compound & symmetry & theory & remark & result \\
\hline
TaNb$_4$VN$_6$ & No. 123 & DFT (PBEsol) & another spin order may be lower & magnetic moment 0.75 μB/formula unit \\
PbCu2O2(OH)2 & Cc & r2SCAN meta-GGA & - & total magnetic moment 0.00 μB per formula unit \\
KNaTiO$_3$ & No. 15 & r2SCAN meta-GGA & - & magnetic moment 0.00 μB/formula unit \\
NaBF4 & P4/nmm & r2SCAN+rVV10 & - & magnetic moment 0.00 μB per formula unit \\
MgZnPt$_2$S$_4$ & No. 115 & r2SCAN+rVV10 & - & M$_{tot}$ per f.u. 0.00 μ_B \\
Ti$_7$C$_6$ & No. 148 & DFT (PBEsol) & - & total moment μ$_{tot}$ 0.00 μB per formula unit \\
KMo3Se3 & P63/m & r2SCAN meta-GGA & - & net magnetic moment 0.00 μB per formula unit \\
ZnAl2S4 & Fd-3m & r2SCAN meta-GGA & - & net moment per formula unit 0.00 μB \\